Calculated properties

r²SCAN+rVV10 predicts that Cu3GeSe4 (I-42m) (remark: 36% if the elements aren't told apart) has a surface area fraction of the dominant form on the equilibrium crystal shape of 26 %.